Computed values

compound & symmetry & functional & result \\
\hline
Mg2Pd2In & Fdd2 & r²SCAN & unit cell volume 716.8 Å³; number of formula units Z 8; volume per atom 17.92 Å³ \\
tetragonal Al2SbP & I-42d & TPSS & unit cell volume 837.4 Å³; number of formula units Z 8 \\